| Formula | Space group | Case | Theory | Surface EA [eV] |
|---|---|---|---|---|
| ordered GeTe₀.₂₅Se₀.₇₅ | #31 | (010) slab, top layer 2 Ge, then 2 Se, from the bulk band edges | HSE06 | 3.7 |